First-principles data

Q: What does r2SCAN+SOC give for n-type carriers in Mg3Ga2S6 (space group R3)?
A: The thermoelectric power at 300 K and a carrier density of 1e+18 cm⁻³ is -368 uV/K, the thermoelectric power at 300 K and a carrier density of 1e+19 cm⁻³ is -182 uV/K and the thermoelectric power at 300 K and a carrier density of 1e+20 cm⁻³ is -55 uV/K.